Simulation summary

## TiRhCoGe (space group R3m, no. 160), (0001) in-plane biaxial strain of +1.6%
r2SCAN results
magnetic moment: 0.0 μB/atom

## Na2AgAs (space group Cmcm, no. 63)
r2SCAN+rVV10 results
magnetic moment: 0.0 μB/atom